Computed values

r2SCAN+U+rVV10 gives WOCl3 (P42/mnm) a unit cell volume (20 atoms) of 442.8 Å³.
PBEsol gives ordered Hf₀.₂₅Zr₀.₇₅IrSb (P4̄2m, tetragonal) a unit cell volume of 254.5 Å³ and a number of atoms in the cell of 12.
r2SCAN predicts that ZrCo₃B₂ (P6/mmm, hexagonal) has a unit cell volume (6 atoms) of 60.90 Å³.
SevenNet-0 (machine-learned potential) predicts that TiNbC2 (R3m) has a unit cell volume (hexagonal axes) of 131.5 Å³, a number of formula units Z of 3 and a volume per atom of 10.96 Å³.
r2SCAN+U+rVV10 predicts that BiTi₂O₅ (P1̄, triclinic) has a unit cell volume (Z = 10) of 1034 Å³.
r2SCAN gives K₂NdP₅O₁₅ (Cc, monoclinic) a unit cell volume (92 atoms) of 1297 Å³ and a volume per atom of 14.10 Å³.
HSE12s gives PbSi5C4Ge2 (P3m1) a unit cell volume (Z = 1) of 174.4 Å³.
HSE06 gives Co2Ru4Ge2Si (Amm2) (remark: doubtful: the cell isn't fully relaxed) a unit cell volume (18 atoms) of 240.3 Å³.
r2SCAN predicts that Sm₁₁Mg₉Ni₄ (Cmmm, orthorhombic) has a unit cell volume (Z = 2) of 1218 Å³ and a volume per atom of 25.38 Å³.
PET-OMat-S (machine-learned potential) gives L12 PtNi₃ (Pm3̄m, cubic) a unit cell volume (4 atoms) of 48.44 Å³ and a volume per atom of 12.11 Å³.
r2SCAN gives Ga₂Al (P4/mmm, tetragonal) a unit cell volume (Z = 1) of 53.40 Å³.
r2SCAN predicts that chalcopyrite GaAlP₂ has a unit cell volume of 325.9 Å³ and a number of formula units Z of 4.
r2SCAN gives ScZr₂C₂O₂ (R3̄m, rhombohedral) a unit cell volume (hexagonal axes, Z = 3) of 259.1 Å³.
PET-MAD-S 1.6 (machine-learned potential) gives luzonite-type Ga₃InN₄ a unit cell volume of 98.83 Å³ and a number of formula units Z of 1.
r2SCAN+rVV10 gives Ba2(CN2)Cl2 (C2/m) a unit cell volume of 342.0 Å³ and a number of atoms in the cell of 14.
r2SCAN predicts that Zr₃Cu₅ (P4/mmm, tetragonal) has a unit cell volume (Z = 1) of 126.2 Å³ and a volume per atom of 15.78 Å³.
PBE+U predicts that Ra₂FeTaO₆ (P4/mmm, tetragonal) has a unit cell volume (Z = 2) of 299.0 Å³.
PBEsol predicts that In₂AlP₂Sb (P3m1, trigonal) has a unit cell volume (6 atoms) of 158.3 Å³ and a volume per atom of 26.39 Å³.
PBEsol predicts that InGaAs₂ (P3m1, trigonal) has a unit cell volume of 101.8 Å³ and a number of formula units Z of 1.
PBEsol predicts that WMo₃C₄ (P6₃/mmc, hexagonal) has a unit cell volume of 164.8 Å³, a number of formula units Z of 2 and a volume per atom of 10.30 Å³.
r2SCAN gives Li₇Pt₂Ag₉Sn₆ (Pmm2, orthorhombic) a unit cell volume of 419.3 Å³ and a number of atoms in the cell of 24.
r2SCAN predicts that NiPt₅Fe₂ (I4/mmm, tetragonal) has a unit cell volume of 226.9 Å³ and a number of formula units Z of 2.
r2SCAN+U+rVV10 predicts that cubic LaCuO₃ has a unit cell volume (5 atoms) of 56.30 Å³.
TPSS gives CsLiO (P4/nmm) (remark: doubtful: it relaxed to a cell whose proportions differ from the given one's by over 8%) a unit cell volume (Z = 2) of 126.7 Å³.